Computed values

[r²SCAN] La₆Zn₅Ge in Cmmm: cell volume = 635.8 Å³, number of atoms in the cell = 24, volume per atom = 26.49 Å³
[GGA-PBEsol] CdTiO3 in Pnma: cell volume = 218.8 Å³, number of formula units Z = 4
[HSE] La₃Au₃SbP₂H₃ in R3: cell volume (hexagonal axes, Z = 3) = 675.9 Å³
[rVV10] HfTaSe₄ in C2/m: cell volume = 290.7 Å³, number of formula units Z = 2, volume per atom = 24.22 Å³
[HSE] K2Bi3Sc2TiOs3O18 in P3: cell volume (29 atoms) = 377.6 Å³
[PET-OMAD-S (machine-learned potential)] cubic zirconium oxysulfide: cell volume (Z = 4) = 182.6 Å³
[rVV10] UGeS in P4/nmm: cell volume = 125.2 Å³, number of formula units Z = 2, volume per atom = 20.87 Å³
[r²SCAN] Eu₄Hf₁₃N₂₁ in C2/m: cell volume = 973.6 Å³, number of formula units Z = 2, volume per atom = 12.81 Å³
[r²SCAN] Na₂LiGaI₄ in I4/mmm: cell volume (Z = 2) = 526.0 Å³
[PET-OMat-S (machine-learned potential)] MnRu in Pmma: cell volume = 49.33 Å³, number of formula units Z = 2
[r²SCAN] TiTaWN₃ in Pm: cell volume (Z = 2) = 122.6 Å³
[r²SCAN] Rb₂SiH₆ in Fm-3m: cell volume = 532.2 Å³, number of atoms in the cell = 36